First-principles data

Nb₂BaLiO₆F (space group I4̄m2, no. 119) by r²SCAN => EFG Vzz (Li) 0.21 ×10²¹ V/m², lithium electric field gradient (EFG) asymmetry parameter 0.00, magnitude of e²qQ/h at the Li site 0.199 MHz, highest ν_NQR(Li) 0.099 MHz, EFG Vzz (Ba) -4.61 ×10²¹ V/m², barium electric field gradient (EFG) asymmetry parameter 0.00
In₂MgBiO₆ (space group R3, no. 146) by r²SCAN => EFG Vzz (Bi) 7.69 ×10²¹ V/m², bismuth electric field gradient (EFG) asymmetry parameter 0.00, magnitude of e²qQ/h at the Bi site 78.4 MHz, highest ν_NQR(Bi) 13.1 MHz, EFG Vzz (Mg) 0.45 ×10²¹ V/m², magnesium electric field gradient (EFG) asymmetry parameter 0.00
Sc4RhAl12 (space group Im-3m) by r²SCAN => EFG Vzz (Sc) 1.91 ×10²¹ V/m², scandium electric field gradient (EFG) asymmetry parameter 0.00, magnitude of e²qQ/h at the Sc site 10.1 MHz, highest ν_NQR(Sc) 2.17 MHz, EFG Vzz (Rh) 0.00 ×10²¹ V/m²
AuPd₄Co (space group Pmmm, no. 47) by r²SCAN => EFG Vzz (Co) -3.38 ×10²¹ V/m², magnitude of e²qQ/h at the Co site 34.3 MHz, highest ν_NQR(Co) 7.18 MHz
Sc3Ag3Ge2Si (space group P-62m) by r²SCAN => EFG Vzz (Sc) 0.85 ×10²¹ V/m², scandium electric field gradient (EFG) asymmetry parameter 0.75, magnitude of e²qQ/h at the Sc site 4.52 MHz, highest ν_NQR(Sc) 0.909 MHz, EFG Vzz (Ag) -0.67 ×10²¹ V/m², silver electric field gradient (EFG) asymmetry parameter 0.80
Al₂AuCuSe₄ (space group I4̄2m, no. 121) by r²SCAN => EFG Vzz (Cu) -2.39 ×10²¹ V/m², copper electric field gradient (EFG) asymmetry parameter 0.00, magnitude of e²qQ/h at the Cu site 12.7 MHz, highest ν_NQR(Cu) 6.37 MHz, EFG Vzz (Al) 0.82 ×10²¹ V/m², aluminum electric field gradient (EFG) asymmetry parameter 0.00
Cd₂CsF₆ (space group P3̄1m, no. 162) by r²SCAN => EFG Vzz (F) 11.4 ×10²¹ V/m², fluorine electric field gradient (EFG) asymmetry parameter 0.48
HfCr₃Cu₂Se₈ (space group R3̄m, no. 166) by r²SCAN => EFG Vzz (Cu) -0.99 ×10²¹ V/m², copper electric field gradient (EFG) asymmetry parameter 0.00, magnitude of e²qQ/h at the Cu site 5.28 MHz, highest ν_NQR(Cu) 2.64 MHz, EFG Vzz (Cr) 1.15 ×10²¹ V/m², chromium electric field gradient (EFG) asymmetry parameter 0.05
AgRh₂Mg₈ (space group Cmmm, no. 65) by r²SCAN => EFG Vzz (Rh) -2.15 ×10²¹ V/m², rhodium electric field gradient (EFG) asymmetry parameter 0.09, EFG Vzz (Ag) -3.79 ×10²¹ V/m², silver electric field gradient (EFG) asymmetry parameter 0.91
Sc6AlTe2 (space group P-62m) by r²SCAN => EFG Vzz (Al) -2.15 ×10²¹ V/m², aluminum electric field gradient (EFG) asymmetry parameter 0.00, magnitude of e²qQ/h at the Al site 7.61 MHz, highest ν_NQR(Al) 2.28 MHz, EFG Vzz (Te) -2.47 ×10²¹ V/m², tellurium electric field gradient (EFG) asymmetry parameter 0.00
Rh₂NbTi₅ (space group I4/mmm, no. 139) by r²SCAN => EFG Vzz (Nb) -4.53 ×10²¹ V/m², niobium electric field gradient (EFG) asymmetry parameter 0.09, magnitude of e²qQ/h at the Nb site 35.1 MHz, highest ν_NQR(Nb) 5.84 MHz, EFG Vzz (Rh) 9.20 ×10²¹ V/m², rhodium electric field gradient (EFG) asymmetry parameter 0.32
YAgIn (space group Pnma) by r²SCAN => EFG Vzz (Y) -2.47 ×10²¹ V/m², yttrium electric field gradient (EFG) asymmetry parameter 0.35, EFG Vzz (Ag) 6.44 ×10²¹ V/m², silver electric field gradient (EFG) asymmetry parameter 0.04, EFG Vzz (In) 12.4 ×10²¹ V/m², indium electric field gradient (EFG) asymmetry parameter 0.00
TlRb₂TeSe (space group P2₁/m, no. 11) by r²SCAN+rVV10 => EFG Vzz (Tl) -29.2 ×10²¹ V/m², thallium electric field gradient (EFG) asymmetry parameter 0.90, EFG Vzz (Te) 43.8 ×10²¹ V/m², tellurium electric field gradient (EFG) asymmetry parameter 0.49, EFG Vzz (Se) 25.6 ×10²¹ V/m², selenium electric field gradient (EFG) asymmetry parameter 0.00
BaCa₂C₂O₆F₂ (space group Cmcm, no. 63) by r²SCAN => EFG Vzz (Ba) 5.98 ×10²¹ V/m², barium electric field gradient (EFG) asymmetry parameter 0.30, magnitude of e²qQ/h at the Ba site 34.1 MHz, highest ν_NQR(Ba) 17.3 MHz, EFG Vzz (Ca) -1.66 ×10²¹ V/m², calcium electric field gradient (EFG) asymmetry parameter 0.53
Ti₂PbO₆ (space group C2/m, no. 12) by r²SCAN => EFG Vzz (Pb) 29.2 ×10²¹ V/m², lead electric field gradient (EFG) asymmetry parameter 0.45, EFG Vzz (Ti) -3.75 ×10²¹ V/m², titanium electric field gradient (EFG) asymmetry parameter 0.86, magnitude of e²qQ/h at the Ti site 22.4 MHz, highest ν_NQR(Ti) 4.42 MHz
Pt₂Sr₃Ba (space group C2/m, no. 12) by r²SCAN+rVV10 => EFG Vzz (Ba) 1.52 ×10²¹ V/m², barium electric field gradient (EFG) asymmetry parameter 0.74, magnitude of e²qQ/h at the Ba site 8.69 MHz, highest ν_NQR(Ba) 4.73 MHz